Computed values

With r2SCAN+rVV10, we obtain for tin(II) thiocyanate (Sn(SCN)2) [P-1, triclinic] a unit cell volume (Z = 2) of 272.2 Å³ and a volume per atom of 19.44 Å³.
Calculations on MoReSe4 [P-6m2, hexagonal] with rev-vdW-DF2 yield a cell volume V of 121.6 Å³ and a number of atoms in the cell of 6.
With MACE-MPA-0 (machine-learned potential), we obtain for LuAs2O4Cl [P4/mmm, tetragonal] a unit cell volume (Z = 1) of 110.6 Å³ and a volume per atom of 13.83 Å³.
With DFT (PBEsol), we obtain for CaMg2C3N6 [C2/m, monoclinic] a volume of the unit cell of 284.8 Å³, a number of atoms in the cell of 24 and a volume per atom of 11.87 Å³.
With DFT (r2SCAN), we obtain for LaYPd4Al2 [P-6m2] a unit-cell volume of 157.8 Å³ and a number of atoms in the cell of 8.
With r2SCAN+rVV10, we obtain for C10H8CdN2O2S2 [P21/c] a unit cell volume of 558.5 Å³ and a number of atoms in the cell of 50.
With r2SCAN+rVV10, we obtain for Bi2MgO4 [R-3m, rhombohedral] a volume of the conventional unit cell (hexagonal axes) of 309.1 Å³ and a number of atoms in the cell of 21.
Calculations on CsRb2InBi2 [Ibam] with r2SCAN+rVV10 yield a volume of the conventional unit cell (24 atoms) of 1121 Å³.
With DFT (r2SCAN), we obtain for GaAlNSb [Pmm2, orthorhombic] a volume of the unit cell of 73.63 Å³ and a number of formula units Z of 1.
With DFT (r2SCAN), we obtain for Tl2CdGeS4 [I-42m, tetragonal] a unit cell volume of 403.2 Å³ and a number of atoms in the cell of 16.
With GFN1-xTB (tight binding), we obtain for InAl2P2As [I-4m2, tetragonal] a volume of the conventional unit cell of 274.4 Å³ and a number of atoms in the cell of 12.
With DFT (r2SCAN), we obtain for Cd2Hg2SeTe2S [Cm, monoclinic] a unit cell volume of 1001 Å³, a number of formula units Z of 4 and a volume per atom of 31.30 Å³.
Calculations on AgBi [P4/mmm] with DFT (PBEsol) yield a conventional cell volume (2 atoms) of 46.71 Å³.
Calculations on CdSnBeSe3 [P21/m, monoclinic] with PET-OMat-S (machine-learned potential) yield a cell volume V of 314.1 Å³ and a number of formula units Z of 2.
Calculations on YTi2CoIr [I4mm] with DFT (r2SCAN) yield a unit cell volume of 178.9 Å³ and a number of formula units Z of 2.
With optPBE-vdW, we obtain for HfTa2Nb3C6 [P4/mmm] a volume of the unit cell (Z = 1) of 138.7 Å³ and a volume per atom of 11.56 Å³.